DFT results

SnZnRbKTe₄ (I222) by r²SCAN => mean distance from K to its 10 nearest neighbours 3.717 Å
CsKAgF5 (Pmmm), 3 + 3 superlattice by r²SCAN => mean distance from K to its 10 nearest neighbours 2.982 Å